amorphous O-La (40 at.% La, balance O), point defect W_La, site-averaged, E_F at the VBM, referenced to bcc W and dhcp La
functional: DFT (r2SCAN)
remark: the same calculation in HSE06 failed its lab check; a learned potential made the glass
formation energy (charge +3): -2.54 eV
formation energy (charge +2): -0.01 eV
formation energy (charge +1): 2.58 eV
formation energy (charge 0): 5.68 eV
formation energy (charge -1): 9.03 eV